r2SCAN+rVV10 gives LaTe2S (Cmcm, #63) a cell volume (Z = 4) of 459.0 Å³ and a volume per atom of 28.69 Å³. r²SCAN gives Sn2In2BaLi2 (R-3m, #166) a volume of the conventional unit cell (hexagonal axes, 21 atoms) of 563.0 Å³. r²SCAN predicts that tetragonal zircon BiVO4 (I41/amd) has a conventional cell volume of 343.7 Å³, a number of atoms in the cell of 24 and a volume per atom of 14.32 Å³. PBEsol gives W2Nb (Fmmm, #69) a cell volume V of 194.4 Å³ and a number of atoms in the cell of 12. PBEsol gives InFe2O4 (R-3m, #166) a unit cell volume (hexagonal axes, Z = 3) of 248.4 Å³. r²SCAN predicts that CuLuSe2 (P63mc, #186) has a unit cell volume of 178.6 Å³ and a number of formula units Z of 2. r²SCAN predicts that IrLaAsO (P4/nmm, #129) has a unit-cell volume (8 atoms) of 145.3 Å³ and a volume per atom of 18.16 Å³. PBEsol gives Ta3Ba4NaO12 (Im-3m, #229) a cell volume (Z = 2) of 559.5 Å³. revTPSS gives CdI2-type VCl2 (P-3m1, #164) (remark: it relaxed far from the starting structure) a unit cell volume of 82.23 Å³ and a number of formula units Z of 1. PBEsol gives CuCoP (F-43m, #216) a conventional cell volume (12 atoms) of 144.1 Å³. PBEsol gives Li5Mg (P-62m) a volume of the conventional unit cell of 121.2 Å³ and a number of atoms in the cell of 6. r²SCAN predicts that AgSc2F8 (C2/m, #12) has a volume of the conventional unit cell (Z = 2) of 278.0 Å³. r²SCAN gives W2VGeSi5 (I4mm, #107) a cell volume V of 241.6 Å³ and a number of formula units Z of 2. LAK predicts that CsZnH3 (Pm-3m) has a unit-cell volume (Z = 1) of 72.49 Å³. SevenNet-0 (machine-learned potential) gives ordered Sn0.5Ge0.5ZrO4 (Pmm2, #25) a volume of the unit cell of 137.0 Å³, a number of atoms in the cell of 12 and a volume per atom of 11.41 Å³. PBEsol gives Ir6CrMn (P-6m2, #187) a cell volume V of 106.9 Å³ and a number of atoms in the cell of 8. r²SCAN gives InCa2 (Pnma, #62) a conventional cell volume of 384.2 Å³ and a number of formula units Z of 4. PBEsol predicts that ZrLaGe (P4/nmm, #129) has a unit cell volume of 146.7 Å³ and a number of formula units Z of 2. r²SCAN predicts that Co4Mg9Y11 (Cmmm, #65) has a unit cell volume (Z = 2) of 1191 Å³. HSE06 predicts that Al2Ta (P6/mmm, #191) has a volume of the unit cell of 48.22 Å³ and a number of atoms in the cell of 3. r²SCAN gives PtFe3 (Fm-3m, #225) a cell volume V of 207.5 Å³, a number of atoms in the cell of 16 and a volume per atom of 12.97 Å³. r²SCAN gives Cd2La3Sr (P4/mmm, #123) a cell volume V (6 atoms) of 200.7 Å³. r²SCAN gives SnZr2H3 (P4/nmm, #129) a unit-cell volume (12 atoms) of 159.5 Å³. HISS predicts that AlRhNiZn (Imm2) has a unit-cell volume of 99.13 Å³, a number of atoms in the cell of 8 and a volume per atom of 12.39 Å³.